We ran r2SCAN on Cu2ZnAl (Pmm2) and found that its Cu-3d N(EF) per eV per Cu atom is 0.068, its Zn-3d N(EF) per eV per Zn atom is 0.008 and its Al-3p N(EF) per eV per Al atom is 0.27.
When ordered MgTe₀.₇₅Se₀.₂₅ (P-4m2, tetragonal) is calculated with r2SCAN+rVV10, the volume per atom is 31.4 A^3/atom.